Computed values

formula & space group & theory & result \\
\hline
Eu4Ir & I41/amd & r²SCAN+U & average on-site plus induced spin moment μs per Eu 7.33 Bohr magnetons \\
CaMnRhAs2 & I-4m2 & r²SCAN & average on-site plus induced spin moment μs per Mn 3.82 Bohr magnetons \\